Calculated properties

## barium lutetium fluoride BaLu2F8 (C2/m, monoclinic)
r²SCAN results
mean atomic volume: 13.5 Å^3/atom

## Cr2MnC (Pnma)
GGA-PBE results
ΔE_f: -0.08 eV/atom

## calcium bismuth selenide CaBi2Se4 (I-4m2, tetragonal)
r²SCAN+rVV10 results
mass density: 6.39 g/cm3
atomisation energy per atom: 3.45 eV/atom

## intermetallic MoAl5 (P6_322, hexagonal)
r²SCAN results
magnetization M: 0.00 Bohr magnetons per atom

## barium iron cobalt arsenide BaFeCoAs2 (I-4m2, tetragonal)
r²SCAN results
mass density: 6.43 g/cm3
formation energy with respect to competing phases: 47 meV atom⁻¹
atomisation energy per atom: 4.08 eV/atom
density of states at the Fermi energy: 0.39 per eV per atom

## ordered Sn0.5Ge0.5O2 (Cmmm, orthorhombic)
GGA-PBEsol results
unit-cell edge length a: 6.451 Å
b-axis length: 6.562 Å
unit-cell parameter c: 3.058 Å
mass density: 6.551 g/cm3
mean distance to the closest neighbouring atom: 1.929 Å
shortest interatomic distance: 1.884 Å

## F7Pb2Sb (Cmcm, orthorhombic)
GGA-PBE results
mass density: 6.47 g/cm3
formation energy with respect to competing phases: 24 meV atom⁻¹
atomisation energy per atom: 4.00 eV/atom

## thallium barium bromide TlBaBr3 (Pnma, orthorhombic)
HSE results
calculated minimum vertical gap between the valence and conduction bands: 4.76 eV